DFT results

We ran r²SCAN+rVV10 on B₅H₄KO₁₀ in Aea2, orthorhombic and found that its net magnetic moment is 0.0 μB per atom.
When (SOCl2)2(Cl2) in C2/m is calculated with r²SCAN+D4, the net magnetic moment is 0.0 μB per atom.
We ran r²SCAN+rVV10 on AgH₂K in I4/mcm, tetragonal and found that its net magnetic moment is 0.0 μB per atom.
We ran r²SCAN+rVV10 on BaMgBiSb in P4/nmm and found that its net magnetic moment is 0.0 μB per atom.